Computed values

With DFT-HSE06, we obtain for lithium replacing magnesium (Li$_{\mathrm{Mg}}$) in calcium magnesium pyrophosphate [P$\bar{1}$, #2] (remark: further charges may be stable) a transition level above valence band (0/-1) of 0.77 eV and a transition level below conduction band (0/-1) of 6.45 eV.
With DFT-HSE06, we obtain for promethium replacing mercury (Pm$_{\mathrm{Hg}}$) in magnesium mercury sulfide (Mg$_{2}$HgS$_{3}$) [Fdd2, #43] (remark: 4f levels left out) a transition level above valence band (+1/0) of 2.70 eV and a transition level below conduction band (+1/0) of 0.04 eV.